Calculated properties

Li5Fe3Ga2O10 (Pm)
functional: r2SCAN+U
volume of the conventional unit cell (20 atoms): 216.4 Å³